Calculated properties

At the DFT (r2SCAN) level, Y5Ga2Te in I4/mcm shows a density of electronic states at ε_F of 0.70 per eV per atom.
At the r2SCAN+rVV10 level, Lu1 Po1 in P6_3/mmc (remark: doubtful) shows an average electron speed at the Fermi level of 4.364 10⁵ m/s.